| formula | space group | method | minimum optical phonon frequency ω_min at the Γ point (imaginary modes negative) [cm^-1] |
|---|---|---|---|
| WMoC | I4₁md | r2SCAN | 120.8 |